DFT results

[PBEsol] SnSi5C6 (P3m1), -1.6% biaxial strain in the (0001) plane: lowest zone-center optical phonon frequency (negative if imaginary) = 91.33 cm-1, lattice thermal conductivity at 300 K, averaged over x, y and z = 174.2 W/mK, lattice thermal conductivity perpendicular to the c axis at 300 K = 227.9 W/mK, orientation-averaged phonon thermal conductivity at 300 K for isotopically pure material = 216.9 W/mK
[r2SCAN] orthorhombic zirconium monogermanide (ZrGe) (Cmcm, no. 63), under biaxial strain of -1.5% in the (001) plane: lowest zone-center optical phonon frequency (negative if imaginary) = 104.1 cm-1
[HSE06] tetragonal Ir₂Si (I4/mmm, no. 139), constrained to the Pt₂Si lattice: lowest zone-center optical phonon frequency (negative if imaginary) = 107.1 cm-1
[SevenNet-0 (machine-learned potential)] orthorhombic K₂CuAgHf₂Se₆ (Amm2, no. 38): lowest zone-center optical phonon frequency (negative if imaginary) = 27.20 cm-1
[MACE-MPA-0 (machine-learned potential)] monoclinic MgLa₂SiO₆ (C2/m, no. 12): lowest zone-center optical phonon frequency (negative if imaginary) = 28.42 cm-1
[r2SCAN] monoclinic Sr₂LaYAg₂Se₆ (Cm, no. 8), constrained to the Sr₂YLuAg₂Se₆ lattice: lowest zone-center optical phonon frequency (negative if imaginary) = 20.32 cm-1
[PBEsol] RuGe2 (Pnnm): lowest zone-center optical phonon frequency (negative if imaginary) = -77.23 cm-1
[PBEsol] B2PSb (R3m): lowest zone-center optical phonon frequency (negative if imaginary) = 81.08 cm-1, lattice thermal conductivity at 300 K, averaged over x, y and z = 113.9 W/mK, lattice thermal conductivity perpendicular to the c axis at 300 K = 147.1 W/mK, orientation-averaged phonon thermal conductivity at 300 K for isotopically pure material = 135.1 W/mK
[PBEsol] orthorhombic magnesium metastannate (MgSnO₃) (Pnma, no. 62), constrained to the CdSnO₃ lattice: lowest zone-center optical phonon frequency (negative if imaginary) = -121.8 cm-1
[vdW-DF-C09] tetragonal RbCl₂F (P4/mmm, no. 123), under uniaxial strain of +1% in the [100] direction: lowest zone-center optical phonon frequency (negative if imaginary) = 57.66 cm-1
[PBEsol] monoclinic ordered Mg₀.₂₅Zn₀.₇₅S (C2/m, no. 12): lowest zone-center optical phonon frequency (negative if imaginary) = -29.25 cm-1
[PET-OMat-S (machine-learned potential)] delta′-niobium nitride: lowest zone-center optical phonon frequency (negative if imaginary) = 183.2 cm-1
[PET-OMat-S (machine-learned potential)] orthorhombic Ta₅Ru (Cmmm, no. 65), under uniaxial strain of +3% in the [100] direction: lowest zone-center optical phonon frequency (negative if imaginary) = 98.55 cm-1
[r2SCAN] triclinic CuInSnTe₃Se (P1, no. 1): lowest zone-center optical phonon frequency (negative if imaginary) = 53.54 cm-1
[MACE-MPA-0 (machine-learned potential)] monoclinic CdPb₂HgS₃Se (Pm, no. 6): lowest zone-center optical phonon frequency (negative if imaginary) = 14.54 cm-1
[PET-MAD-S 1.6 (machine-learned potential)] monoclinic Sn₂CSi (C2, no. 5): lowest zone-center optical phonon frequency (negative if imaginary) = 41.59 cm-1